{"formula": "rock-salt scandium nitride", "sg": "Fm-3m", "xc": "WC", "density of states within about 0.4 eV of the Fermi energy [states/eV per atom]": 0.039}
{"formula": "Ta2VN3", "sg": "P3", "case": "Ti substitutional on Ta (site 2 of 4), 8.33% Ti doping", "xc": "LDA", "density of states within about 0.4 eV of the Fermi energy [states/eV per atom]": 0.177}
{"formula": "ZrTiN2", "sg": "P4/nmm", "case": "m/n superlattice, m = 2, n = 2", "xc": "PBE+SOC", "density of states within about 0.4 eV of the Fermi energy [states/eV per atom]": 0.385}
{"formula": "fcc iridium", "sg": "Fm-3m", "xc": "PBE", "density of states within about 0.4 eV of the Fermi energy [states/eV per atom]": 0.969}
{"formula": "AgCu5Sn2", "sg": "Pmm2", "case": "Ga substitutional on Sn (site 1 of 2), 25% Ga doping", "xc": "PBE", "density of states within about 0.4 eV of the Fermi energy [states/eV per atom]": 0.271}
{"formula": "TaW", "sg": "P4/nmm", "case": "m/n superlattice, m = 4, n = 4", "xc": "PBEsol", "density of states within about 0.4 eV of the Fermi energy [states/eV per atom]": 0.654}
{"formula": "TaPbSe2", "sg": "P-6m2", "xc": "PBE", "remark": "doubtful", "density of states within about 0.4 eV of the Fermi energy [states/eV per atom]": 0.333}
{"formula": "ZrTiC2", "sg": "P4/mmm", "xc": "MS2", "density of states within about 0.4 eV of the Fermi energy [states/eV per atom]": 0.148}
{"formula": "LaRu4P12", "sg": "Im-3", "case": "Ir substitutional on Ru, 1 of 8 replaced", "xc": "vdW-DF-C09", "density of states within about 0.4 eV of the Fermi energy [states/eV per atom]": 0.186}
{"formula": "Fe2PtNi9", "sg": "P4/mmm", "case": "ε_biax = +4.5% in the (100) plane, all other strains zero", "xc": "PBEsol", "density of states within about 0.4 eV of the Fermi energy [states/eV per atom]": 1.158, "spin polarization near the Fermi level [%]": -55.83, "maximum local spin moment [μ_B]": 2.919, "energy difference ΔE with respect to the unstrained lattice [meV atom⁻¹]": 59.56, "average in-plane stress (σxx + σyy)/2 (tensile > 0) [GPa]": 17.38}
{"formula": "ε-Cu3Sn", "sg": "Pmmn", "xc": "PW91", "density of states within about 0.4 eV of the Fermi energy [states/eV per atom]": 0.256}
{"formula": "Pt2Pd2GeSn", "sg": "Pmmm", "case": "In substitutional on Pd, 25% In doping", "xc": "WC", "density of states within about 0.4 eV of the Fermi energy [states/eV per atom]": 0.383}
{"formula": "AuIn2", "sg": "Fm-3m", "xc": "PBEsol", "density of states within about 0.4 eV of the Fermi energy [states/eV per atom]": 0.320}
{"formula": "HfScW2Mo2", "sg": "Imm2", "xc": "WC", "density of states within about 0.4 eV of the Fermi energy [states/eV per atom]": 0.787}
{"formula": "Mo5Ge3", "sg": "I4/mcm", "xc": "LDA (VWN)", "density of states within about 0.4 eV of the Fermi energy [states/eV per atom]": 0.686}
{"formula": "VSi2C2Sn", "sg": "P3m1", "xc": "PBE", "density of states within about 0.4 eV of the Fermi energy [states/eV per atom]": 0.453, "spin polarization near the Fermi level [%]": 6.78, "maximum local spin moment [μ_B]": 1.933}